At the DFT (r2SCAN) level, antipolar orthorhombic ZrO2 (+1.6% (001) biaxial strain) shows a longest center-to-vertex distance in the O coordination polyhedron of 2.247 Å and an out-of-plane strain ε_⊥ for the (001) orientation of -1.084 %.